Computed values

- manganese metavanadate [C2/m, no. 12]: MACE-MPA-0 (machine-learned potential) unit cell volume 261.4 Å³, number of atoms in the cell 18
- ordered Hf0.25Ti0.75O2 [P1, no. 1]: GFN1-xTB (tight binding) unit cell volume 131.7 Å³, number of atoms in the cell 12, volume per atom 10.98 Å³
- TaIr3Al2 [P4/mmm, no. 123]: SG4 unit cell volume (Z = 1) 84.54 Å³
- LaPd2In [P63/mmc, no. 194]: r2SCAN unit cell volume (8 atoms) 177.1 Å³